Simulation summary

We ran DFT (PBEsol) on La2Co2O5 in Pbam, orthorhombic (remark: doubtful) and found that its unit cell volume (18 atoms) is 207.2 Å³. When WZ gallium arsenide is calculated with DFT (PBEsol), the unit cell volume is 92.02 Å³ and the number of atoms in the cell is 4. We ran r2SCAN+rVV10 on Sr5CaAs4P2 in Amm2 and found that its unit cell volume is 694.6 Å³ and its number of formula units Z is 2. When CoSn in Pm-3m, cubic is calculated with DFT (r2SCAN), the unit cell volume (2 atoms) is 30.84 Å³. When SnGePb12 in R3m, rhombohedral is calculated with DFT (PBEsol), the unit cell volume (hexagonal axes) is 1652 Å³ and the number of formula units Z is 3. When LaIr3Pt2 in P6/mmm, hexagonal is calculated with PBEsol+U, the unit cell volume is 106.4 Å³, the number of atoms in the cell is 6 and the volume per atom is 17.73 Å³. We ran PBE+U on PbFe4O7 in C2/c, monoclinic and found that its unit cell volume is 744.5 Å³ and its number of atoms in the cell is 48. When CoAlSb in F-43m, cubic is calculated with hybrid DFT (HSE06), the unit cell volume (12 atoms) is 195.8 Å³.